{"compound": "MgS₂Se₄Zn₅", "space_group": "Cm, No. 8", "system": "-1% uniaxial strain along [001]", "method": "r2SCAN", "volume [Å³/atom]": 22.1}
{"compound": "AlGaOY₄", "space_group": "Cmcm, No. 63", "method": "r2SCAN", "volume [Å³/atom]": 23.6}